DFT results

[BEEF-vdW] Al5GaN5Sb (P3m1) (remark: doubtful: it includes the strain energy of another functional's geometry): formation energy = -1.05 eV/atom
[GGA-PBEsol] GaMo2Ti (P4/mmm): formation energy = -0.19 eV/atom
[r²SCAN] Al3YN4 (P6_3mc): formation energy = -1.53 eV/atom
[GGA-PBEsol] sodium tellurate (Cmcm): formation energy = -1.38 eV/atom [experiment: Na2TeO4 (phase not stated): formation enthalpy = -313 kcal/mol (298 K)]
[r²SCAN] Rh2La3Ca (C2/m): formation energy = -0.55 eV/atom
[r²SCAN] AlNiS2 (I2_12_12_1): formation energy = -0.86 eV/atom
[GGA-PBEsol] SnAg2MgS4 (P-42m): formation energy = -0.53 eV/atom
[r2SCAN+rVV10] HgIn2GaSnP5 (P21): formation energy = -0.23 eV/atom
[PET-OMat-S (machine-learned potential)] IrRh4Mo3 (Cmm2): formation energy = -0.14 eV/atom
[HSE06] AgPt5 (P4/mmm): formation energy = 0.00 eV/atom
[r²SCAN] Al3V12C8 (P6_3/mcm): formation energy = -0.64 eV/atom
[HSE06] lanthanum oxide (Pnma): formation energy = -3.50 eV/atom [experiment: La2O3 (A): formation enthalpy = -1791.6 kJ/mol (298 K)]
[r2SCAN+rVV10] Hg2Cr2O8·H2O (C2/c): formation energy = -1.30 eV/atom
[BEEF-vdW] vanadyl molybdate (P4/n): formation energy = -2.17 eV/atom
[GGA-PBEsol] Zn2Mg2SeTe3 (P-4m2): formation energy = -0.64 eV/atom
[r²SCAN] AlAg2BS4 (I-4): formation energy = -0.61 eV/atom
[PBEsol+D3(BJ)] ZnMgS2 (Pmc2_1) (remark: doubtful: it includes the strain energy of another functional's geometry): formation energy = -1.17 eV/atom
[r²SCAN] Nb4SiC2 (Cmcm): formation energy = -0.67 eV/atom
[RPA@r2SCAN] MoCa3O6 (R3): formation energy = -2.84 eV/atom
[r²SCAN] IrPbBa2O6 (C2/m): formation energy = -1.87 eV/atom
[r²SCAN] Ag2Mo2O7 (P-1): formation energy = -1.60 eV/atom
[r²SCAN] (Ba0.25Sr0.75)2In2O5 (Ima2), disordered solid solution: formation energy = -2.35 eV/atom
[SevenNet-0 (machine-learned potential)] Hf2PbC (P63/mmc): formation energy = -0.69 eV/atom
[PET-OMat (a learned potential that was trained on PBE), at its own relaxed structure and not DFT's] half-Heusler SnPtHf: formation energy = -0.98 eV/atom